Computed values

Calculations on CaNiSi2O6 (C2/c) with r2SCAN+U yield a 44 component of the elastic stiffness tensor in Voigt notation of 74.8 GPa, a 55 component of the elastic stiffness tensor in Voigt notation of 55.0 GPa, a 66 component of the elastic stiffness tensor in Voigt notation of 74.6 GPa, a 15 component of the elastic stiffness tensor in Voigt notation of 20.9 GPa, a 25 component of the elastic stiffness tensor in Voigt notation of 12.8 GPa and a 35 component of the elastic stiffness tensor in Voigt notation of 23.8 GPa.